[r²SCAN+rVV10, against HSE06's band edges] Ba4In2Te2Se5 in P4/mbm, Rb_Ba defect: EA − EV = 0.47 eV, min(ET − EV, EC − ET) for the deepest defect level = 0.47 eV
[r²SCAN+rVV10, against HSE06's band edges] Sr5Sb2O2 in Ima2, P_O defect: EA − EV = 0.50 eV, min(ET − EV, EC − ET) for the deepest defect level = 0.50 eV
[r²SCAN, against HSE06's band edges] BaCu2GeSe4 in P3121, As_Se defect: EA − EV = 0.77 eV, min(ET − EV, EC − ET) for the deepest defect level = 0.77 eV, classical barrier for nonradiative carrier capture = 0.94 eV
[r²SCAN+rVV10, against HSE06's band edges] ZnBeS2 in Pmc21, P_S defect: EA − EV = 1.38 eV, min(ET − EV, EC − ET) for the deepest defect level = 1.38 eV, acceptor PL peak energy = 2.67 eV, classical barrier for nonradiative carrier capture = 5.01 eV
[r²SCAN, against HSE06's band edges] Sr3SbI3 in I4132, Te_I defect: EA − EV = 0.71 eV, min(ET − EV, EC − ET) for the deepest defect level = 0.71 eV, acceptor PL peak energy = 1.18 eV, classical barrier for nonradiative carrier capture = 0.85 eV
[a hydrogen-like model (on r²SCAN's band mass)] LiZn2InTe4 in I-4, Na_Zn defect (remark: a hydrogen-like estimate): EA − EV = 0.08 eV, min(ET − EV, EC − ET) for the deepest defect level = 0.08 eV
[a hydrogen-like model (on r²SCAN+rVV10's band mass)] Sr3PdAs2 in Pnma, interstitial Br (remark: a hydrogen-like estimate): EA − EV = 0.02 eV, min(ET − EV, EC − ET) for the deepest defect level = 0.02 eV
[r²SCAN, against HSE06's band edges] Zr2TiO6 in P42/mnm, Y on Ti's site: EA − EV = 0.22 eV, min(ET − EV, EC − ET) for the deepest defect level = 0.22 eV